DFT (r2SCAN) run on Bi₆O₈S (space group R-3) finished: energy above the convex hull = 26 meV atom⁻¹, atomization energy per atom = 3.80 eV atom⁻¹, density ρ = 8.37 g/cc, ΔHf (incl. SOC) = -1.010 eV atom⁻¹